| Crystal | Symmetry | Functional | Result |
|---|---|---|---|
| CaZrAs<sub>2</sub> | R-3m | r²SCAN+rVV10 | volume of the conventional unit cell (hexagonal axes, 12 atoms) 274.1 Å³ |
| Hf<sub>6</sub>Ni<sub>2</sub>CO | C2/m | PET-MAD-S 1.6 (machine-learned potential) | volume of the conventional unit cell 314.0 Å³; number of atoms in the cell 20 |
| MgNbCu<sub>4</sub> | F-43m | r²SCAN | volume of the conventional unit cell 328.1 Å³; number of atoms in the cell 24 |
| Ta3NbC4 | Pm-3m | GGA-PBE | volume of the conventional unit cell 89.75 Å³; number of formula units Z 1; volume per atom 11.22 Å³ |